* orthorhombic CoMgO<sub>2</sub> (space group #47): rigid-ion Morse (force field) unit cell volume 38.15 Å³, number of atoms in the cell 4
* orthorhombic VSb<sub>3</sub>S<sub>6</sub> (space group #31): r2SCAN+rVV10 unit cell volume 459.2 Å³, number of atoms in the cell 20, volume per atom 22.96 Å³
* orthorhombic AgScBaTe<sub>2</sub>Se (space group #63): DFT (PBEsol) unit cell volume 658.7 Å³, number of formula units Z 4
* monoclinic NbCO<sub>4</sub> (space group #14): r2SCAN+rVV10 volume of the conventional unit cell 627.4 Å³, number of atoms in the cell 48